Computed values

Q: What does SG4 give for Hg3ZnSTe3 (R3m, no. 160)?
A: The volume of the unit cell (hexagonal axes) is 732.0 Å³ and the number of formula units Z is 3.

Q: What does r²SCAN+U give for Ba2PuSbO6 (C2/m, no. 12)?
A: The volume of the unit cell (20 atoms) is 315.6 Å³.

Q: What does HSE06 give for Mg2Ni3Si (R-3m)?
A: The volume of the unit cell (hexagonal axes) is 234.1 Å³ and the number of atoms in the cell is 18.

Q: What does PBE+U give for Ca2Fe3O5 (C2/m)?
A: The volume of the unit cell is 248.0 Å³ and the number of atoms in the cell is 20.

Q: What does LDA give for K2UZrO6 (potassium uranium zirconium oxide) (Fm-3m, no. 225)?
A: The volume of the unit cell is 567.6 Å³ and the number of atoms in the cell is 40.

Q: What does r²SCAN+rVV10 give for C28H32ClCuN8S4 (I-4, no. 82)?
A: The volume of the unit cell is 1604 Å³, the number of formula units Z is 2 and the volume per atom is 10.84 Å³.

Q: What does PBEsol give for intermetallic Ni2Cu3Al3 (C2/m, no. 12)?
A: The volume of the unit cell is 196.5 Å³ and the number of atoms in the cell is 16.

Task: estimate the vdW-DF-cx result for K2NaH2F (Cmcm, no. 63).
Answer: volume of the unit cell 453.9 Å³ and number of atoms in the cell 24

Task: estimate the PET-OMat-S+D3(BJ) (machine-learned potential) result for 3R-WS2.
Answer: volume of the unit cell (hexagonal axes, 9 atoms) 158.6 Å³ and volume per atom 17.63 Å³

Task: estimate the r²SCAN result for Zr2MnCoSi2 (P21/m).
Answer: volume of the unit cell 185.8 Å³ and number of atoms in the cell 12

Task: estimate the r²SCAN+rVV10 result for Hg2Cd3ZnF12 (mercury cadmium zinc fluoride) (Pmm2, no. 25).
Answer: volume of the unit cell (18 atoms) 230.4 Å³

Q: What does PBE give for Pb2TeSe (P4/mmm, no. 123)?
A: The volume of the unit cell (4 atoms) is 131.2 Å³.